Crystal & Space group & Case & Functional & Spin moment of Tm [μB] \\
\hline
rock-salt TmTe & Fm-3m, cubic & 4f electrons treated as valence & PBE0 & 1.02 \\